Within r2SCAN meta-GGA, Ni12GaB5 in Immm is found to have a n(B 2p) per atom summed over filled states of 2.7 and a mean energy of the filled boron 2p states measured from the Fermi level of -5.44 eV. the Mg-Cu-Ag-In compound Mg3CuAg2In3 in P-62m was studied in r2SCAN meta-GGA, where its n(Cu 3d) per atom summed over filled states equals 9.7, its mean energy of the filled copper 3d states measured from the Fermi level equals -3.46 eV, its n(Ag 4d) per atom summed over filled states equals 9.8, its mean energy of the filled silver 4d states measured from the Fermi level equals -5.50 eV, its n(In 5s) per atom summed over filled states equals 1.5 and its mean energy of the filled indium 5s states measured from the Fermi level equals -5.68 eV. Cs2MgCd2Se4 in C2/m was studied in r2SCAN+rVV10, where its n(Cs 5p) per atom summed over filled states equals 6.0, its normalized first moment of the occupied Cs 5p projected density of states about the VBM equals -8.20 eV, its n(Cd 4d) per atom summed over filled states equals 10, its normalized first moment of the occupied Cd 4d projected density of states about the VBM equals -7.92 eV, its n(Se 4p) per atom summed over filled states equals 5.2 and its normalized first moment of the occupied Se 4p projected density of states about the VBM equals -1.59 eV. magnesium zinc silicide (Mg14ZnSi) in P-6m2 was studied in r2SCAN meta-GGA, where its n(Zn 3d) per atom summed over filled states equals 10, its mean energy of the filled zinc 3d states measured from the Fermi level equals -7.40 eV, its n(Si 3p) per atom summed over filled states equals 4.0 and its mean energy of the filled silicon 3p states measured from the Fermi level equals -2.78 eV.